Calculated properties

According to r²SCAN+U, FePdPt₂O₆ (Cmmm) (for T = 600 K) has a frequency below which heat is carried in 100 nm grains (50%) of 108 cm-1 and a frequency below which heat is carried in 100 nm grains (90%) of 342 cm-1.
According to r²SCAN+U, NiVO₃ (P1̄) (for T = 300 K) has a frequency below which heat is carried in 100 nm grains (50%) of 115 cm-1 and a frequency below which heat is carried in 100 nm grains (90%) of 264 cm-1.